{"compound": "hexagonal Fe₆GaSn", "space_group": "#187", "method": "PET-OMat-S (machine-learned potential)", "cell volume V (Z = 1) [Å³]": 105.0}
{"compound": "rhombohedral BaCe₂Ir₅", "space_group": "#166", "method": "r2SCAN", "conventional cell volume (hexagonal axes) [Å³]": 1862, "number of formula units Z": 9, "volume per atom [Å³]": 25.86}
{"compound": "monoclinic Zr₂NiS₄", "space_group": "#8", "method": "HSE06", "unit cell volume (Z = 2) [Å³]": 269.8}
{"compound": "orthorhombic Ti₂BiSb₃", "space_group": "#42", "method": "HISS", "unit cell volume (Z = 4) [Å³]": 517.6}
{"compound": "Au2In4Ag3Sn", "space_group": "Amm2", "method": "PBEsol", "volume of the conventional unit cell [Å³]": 409.5, "number of atoms in the cell": 20}
{"compound": "orthorhombic Tl₂PdSe₂", "space_group": "#55", "method": "r²SCAN+rVV10", "volume of the conventional unit cell [Å³]": 253.6, "number of formula units Z": 2}
{"compound": "rock-salt rubidium chloride", "method": "PBE+D3", "conventional cell volume [Å³]": 302.2, "number of formula units Z": 4}
{"compound": "hexagonal Ti₃Pt₂CoAl₃", "space_group": "#189", "method": "optB88-vdW", "volume of the unit cell [Å³]": 137.2, "number of atoms in the cell": 9, "volume per atom [Å³]": 15.24}
{"compound": "BaSr2Ca2Mg", "space_group": "I-4m2", "method": "HSE03", "volume of the conventional unit cell [Å³]": 1143, "number of formula units Z": 4, "volume per atom [Å³]": 47.63}
{"compound": "tetragonal BeCuGe₂As₄", "space_group": "#121", "method": "PBEsol", "unit cell volume [Å³]": 324.2, "number of formula units Z": 2, "volume per atom [Å³]": 20.26}
{"compound": "orthorhombic Ba₂Cu", "space_group": "#38", "method": "PBEsol", "unit-cell volume [Å³]": 241.6, "number of formula units Z": 2}
{"compound": "tetragonal Ni₁₂AlSb₃", "space_group": "#123", "method": "r²SCAN+rVV10", "unit cell volume [Å³]": 192.5, "number of formula units Z": 1, "volume per atom [Å³]": 12.03}
{"compound": "monoclinic Cs₂Au₂SeS₅", "space_group": "#5", "method": "BLYP", "unit cell volume (20 atoms) [Å³]": 672.9}
{"compound": "trigonal Nd₂CN₂O₂", "space_group": "#164", "method": "PBEsol", "unit cell volume (Z = 1) [Å³]": 104.6, "volume per atom [Å³]": 14.94}
{"compound": "tetragonal Ge₂SnTiO₆", "space_group": "#123", "method": "SevenNet-0 (machine-learned potential)", "volume of the conventional unit cell [Å³]": 125.3, "number of formula units Z": 1}
{"compound": "monoclinic Cu₂HgSiTe₃S", "space_group": "#8", "method": "PBEsol", "unit cell volume (16 atoms) [Å³]": 400.6}